Computed values

Formula, Space group, Functional, Result
triclinic Cu₂InAlSe₃S, "P1, #1", r2SCAN, powder d 25.9 pm/V; largest d with pump and harmonic polarised alike 46.2 pm/V; Miller ratio 0.074 pm/V
tetragonal AgMg₂AlTe₄, "I4̄2m, #121", r2SCAN, powder d 16.1 pm/V; largest d with pump and harmonic polarised alike 22.0 pm/V; Miller ratio 0.124 pm/V
tetragonal strontium zinc silicate (Sr₂ZnSi₂O₇), "P4̄2₁m, #113", r2SCAN, powder d 0.13 pm/V; largest d with pump and harmonic polarised alike 0.18 pm/V; Miller ratio 0.021 pm/V
half-Heusler ZrRuTe, -, r2SCAN, powder d 40.5 pm/V; largest d with pump and harmonic polarised alike 55.4 pm/V; refractive index 3.963; Miller ratio 0.013 pm/V
orthorhombic Rb₂Li₅B₇O₁₄, "Ama2, #40", r2SCAN, powder d 0.41 pm/V; largest d with pump and harmonic polarised alike 0.58 pm/V; Miller ratio 0.134 pm/V